Simulation summary

## triclinic C18H15F3O2S2 [P-1]
r2SCAN+rVV10 results
theoretical band-gap energy: 2.49 eV

## tetragonal CrNi3Zn2 [P4/mmm]
r²SCAN results
ρ: 8.795 g/cc
average nearest-neighbour interatomic distance: 2.486 Å
lattice parameter a: 2.548 Å
c: 10.43 Å
mean Cr-site bond distance (CN = 12): 2.495 Å

## Mg3Hg2ZnTe6 [P3m1]
PET-MAD-S 1.6 (machine-learned potential) results
lowest zone-center optical phonon frequency (negative if imaginary): 17.85 cm^-1
lattice thermal conductivity at 300 K, averaged over x, y and z: 1.990 W/m·K
κL perpendicular to c at 300 K: 2.369 W/m·K
lattice thermal conductivity κL along c at 300 K: 1.232 W/m·K
directionally averaged lattice thermal conductivity at 300 K without isotope scattering: 2.030 W/m·K

## orthorhombic CuAsTe [Pnma]
r2SCAN+rVV10 results
intermediate-to-maximum principal plasma frequency ratio: 0.90
solar-weighted absorptance of a planar surface: 59 %
luminous transmittance in daylight (10 nm film): 34 %
localized surface plasmon resonance quality factor −ε1/ε2 at 633 nm: 0.00
spectral reflectance at 633 nm: 40 %
difference in %R between polarizations (λ = 633 nm): 5 points